| formula | space group | functional | result |
|---|---|---|---|
| tetragonal Ba2HgWO6 | I4/m | HSEsol | volume of the conventional unit cell 290.8 Å³; number of atoms in the cell 20 |
| Cu2MgSiSeS3 | Cm | HSEsol | volume of the conventional unit cell (Z = 2) 305.4 Å³ |
| SrCaRu2Ge2 | P4mm | DFT-PBEsol | volume of the conventional unit cell (6 atoms) 128.5 Å³ |
| tetragonal Be24C9N4 | I4/mmm | DFT (r2SCAN) | volume of the conventional unit cell 541.7 Å³; number of formula units Z 2; volume per atom 7.320 Å³ |
| AlB2-type YB2 | - | MACE-MPA-0 (machine-learned potential) | volume of the conventional unit cell 35.85 Å³; number of formula units Z 1; volume per atom 11.95 Å³ |
| trigonal Pb2GeSn | P3m1 | DFT-PBE | volume of the conventional unit cell 140.1 Å³; number of formula units Z 1; volume per atom 35.01 Å³ |
| triclinic InGa3Al4Sb4As4 | P1 | DFT (r2SCAN) | volume of the conventional unit cell 426.0 Å³; number of formula units Z 1 |
| tetragonal Mg2ZrTi | P4mm | r2SCAN+D3(BJ) | volume of the conventional unit cell 83.26 Å³; number of formula units Z 1 |
| trigonal SnHgS2 | P3m1 | SCAN+rVV10 | volume of the conventional unit cell 107.8 Å³; number of atoms in the cell 4 |
| Cu3S2 | P4mm | PET-OMAD-S (machine-learned potential) | volume of the conventional unit cell (Z = 1) 72.58 Å³; volume per atom 14.52 Å³ |
| monoclinic La8RhCu2 | C2/m | DFT (r2SCAN) | volume of the conventional unit cell (22 atoms) 650.8 Å³ |
| trigonal PtAu2InBi | P3m1 | HISS | volume of the conventional unit cell (Z = 2) 246.3 Å³; volume per atom 24.63 Å³ |
| VNbSe4 | Cmmm | DFT-PBEsol | volume of the conventional unit cell (Z = 2) 253.9 Å³ |
| wolframite-type MgWO4 | P2/c | PET-OMAD-S (machine-learned potential) | volume of the conventional unit cell 131.6 Å³; number of atoms in the cell 12 |
| orthorhombic SnGeSi6 | Amm2 | DFT-PBE | volume of the conventional unit cell 360.4 Å³; number of formula units Z 2; volume per atom 22.52 Å³ |
| monoclinic TaNbMoSi6 | P2 | PET-MAD-S 1.6 (machine-learned potential) | volume of the conventional unit cell 125.7 Å³; number of formula units Z 1 |
| tetragonal ordered Ag3In0.5Al0.5 | P4/mmm | DFT (r2SCAN) | volume of the conventional unit cell 139.9 Å³; number of atoms in the cell 8 |
| trigonal CsNaHgF6 | P312 | DFT-PBEsol | volume of the conventional unit cell 187.9 Å³; number of atoms in the cell 9 |
| monoclinic Zr2Te3I | Pm | rev-vdW-DF2 | volume of the conventional unit cell (Z = 1) 183.0 Å³ |
| danburite (CaSi2B2O8) | - | DFT-PBE | volume of the conventional unit cell (Z = 4) 563.2 Å³ |
| rhombohedral V6Mn7 | R-3m | DFT (r2SCAN) | volume of the conventional unit cell (hexagonal axes) 500.4 Å³; number of formula units Z 3; volume per atom 12.83 Å³ |
| orthorhombic Sn2GeC | I2_12_12_1 | PET-OMat-S (machine-learned potential) | volume of the conventional unit cell 350.6 Å³; number of formula units Z 4 |
| orthorhombic ordered Ba0.5Sr0.25Ca0.25S | Cmmm | DFT-PBEsol | volume of the conventional unit cell 455.2 Å³; number of atoms in the cell 16 |
| cubic CaPd3O4 | Pm-3n | DFT (r2SCAN) | volume of the conventional unit cell 191.2 Å³; number of formula units Z 2 |